crystal	symmetry	functional	result
Fe3Al3Cr2O12	R-3	r²SCAN+U	volume of the unit cell (hexagonal axes) 1133 Å³; number of formula units Z 6; volume per atom 9.440 Å³
AuPd	Pmmn	HSE06	unit cell volume 64.97 Å³; number of formula units Z 2
ZrCuSi₂	P4/nmm	r2SCAN	volume of the unit cell (Z = 2) 123.7 Å³; volume per atom 15.47 Å³
Rh₃Co₂	R-3m	PBEsol	unit cell volume (hexagonal axes) 187.4 Å³; number of atoms in the cell 15
SnPt₂O₆	C2/m	rVV10	unit-cell volume (18 atoms) 227.6 Å³
Sc₅CO₅	C2/m	MACE-MPA-0 (machine-learned potential)	volume of the unit cell 269.5 Å³; number of atoms in the cell 22; volume per atom 12.25 Å³
C₁₀H₁₂Br₄CuN₂	C2/c	r²SCAN+rVV10	volume of the unit cell (Z = 4) 1493 Å³; volume per atom 12.87 Å³
CsBe₄P₃	P4/mmm	LDA	conventional cell volume (8 atoms) 128.9 Å³